{"formula": "In2TeS4", "sg": "I4/m", "case": "neutral In monovacancy, In-rich", "xc": "r2SCAN+rVV10", "unrelaxed E_form [eV]": 5.18, "net magnetic moment change Δμ [Bohr magnetons]": 1}